Calculated properties

Compound, Symmetry, Method, Remark, Result
scheelite-type YCrO4, -, r2SCAN+U, -, unit-cell volume 281.5 Å³; number of formula units Z 4
NiAgCo3, Cm, EAM (force field), -, conventional cell volume (10 atoms) 125.2 Å³; volume per atom 12.52 Å³
rock-salt LaS, Fm-3m, HSE06 hybrid DFT, -, conventional cell volume (Z = 4) 200.9 Å³; volume per atom 25.11 Å³
B2 CuZr, -, DFT (PBEsol), -, unit-cell volume (2 atoms) 33.60 Å³; volume per atom 16.80 Å³
Ba2Pd6AlGe, C2/m, r2SCAN meta-GGA, -, volume of the unit cell (20 atoms) 437.8 Å³
ZrTi2Pd3Si3, P3m1, DFT (PBEsol), -, unit cell volume (9 atoms) 153.2 Å³; volume per atom 17.02 Å³
scheelite-type BaWO4, I4_1/a, r2SCAN meta-GGA, -, unit cell volume 403.9 Å³; number of formula units Z 4; volume per atom 16.83 Å³
MgScGaO4, R3m, DFT (PBEsol), -, "unit cell volume (hexagonal axes, 21 atoms) 236.1 Å³"
NiZnO2, P-4m2, DFT (PBEsol), not the ground state, conventional cell volume 44.97 Å³; number of formula units Z 1
BaRhIrSn2, I-4m2, DFT (PBEsol), -, cell volume (10 atoms) 233.5 Å³; volume per atom 23.35 Å³
La3CSe2, C2/c, r2SCAN+rVV10, -, unit cell volume 623.5 Å³; number of atoms in the cell 24
In2Ga3As4Sb, R3m, PBE0, -, volume of the conventional unit cell (hexagonal axes) 787.4 Å³; number of atoms in the cell 30
Al2TeSeAt2, P-1, r2SCAN+D3(BJ), -, unit cell volume 433.8 Å³; number of atoms in the cell 12; volume per atom 36.15 Å³
WMoN2, P3m1, DFT-LDA, -, conventional cell volume 45.70 Å³; number of formula units Z 1; volume per atom 11.42 Å³
ZrGaAl, Cmmm, r2SCAN meta-GGA, -, cell volume V (Z = 4) 212.2 Å³
BaAlGe, P-6m2, DFT (PBE), -, cell volume V (Z = 1) 86.65 Å³
Ca2AlCrO5, Ima2, r2SCAN+U, -, unit-cell volume (Z = 4) 423.4 Å³
V6O13, C2/m, DFT (PBE), -, unit-cell volume 442.4 Å³; number of atoms in the cell 38
Ge2STe, P4/mmm, SevenNet-l3i5 (machine-learned potential), -, unit cell volume 95.83 Å³; number of formula units Z 1
Ag2HfZn3, P4/mmm, r2SCAN meta-GGA, -, volume of the conventional unit cell 97.49 Å³; number of formula units Z 1
CoMn2O3, P-3m1, r2SCAN+U, -, unit-cell volume (Z = 1) 63.00 Å³
MnFe3Al8, C222, r2SCAN meta-GGA, -, unit cell volume 320.6 Å³; number of atoms in the cell 24
Co3Pt2Si10, I4/mmm, PET-OMat-S (machine-learned potential), -, cell volume (30 atoms) 422.8 Å³
KS8, I-4m2, SevenNet-0 (machine-learned potential), doubtful: it relaxed to a cell whose proportions differ from the given one's by over 8%, volume of the conventional unit cell 596.4 Å³; number of formula units Z 2
Ca3ZnO4, R-3m, MACE-MPA-0 (machine-learned potential), -, "volume of the conventional unit cell (hexagonal axes, 24 atoms) 312.7 Å³; volume per atom 13.03 Å³"
Zr2Ag, I4/mmm, vdW-DF-cx, -, unit cell volume 123.9 Å³; number of atoms in the cell 6; volume per atom 20.65 Å³
TaTiSi4, F222, PET-OMat-S (machine-learned potential), -, cell volume V 346.7 Å³; number of formula units Z 4; volume per atom 14.45 Å³
Ge2SeSO6, Pm, DFT (PBE), -, unit-cell volume 165.5 Å³; number of formula units Z 1
monoclinic WO3, P21/c, DFT (PBEsol), -, conventional cell volume 437.7 Å³; number of atoms in the cell 32
CrAsO4, I4_1md, r2SCAN+rVV10, -, conventional cell volume 228.0 Å³; number of formula units Z 4; volume per atom 9.500 Å³
TaNbO5, Pmc2_1, DFT (PBEsol), -, cell volume V 241.1 Å³; number of formula units Z 2
Mn2HF, P-4m2, MACE-MPA-0 (machine-learned potential), doubtful: it relaxed to a cell whose proportions differ from the given one's by over 8%, unit cell volume (4 atoms) 58.24 Å³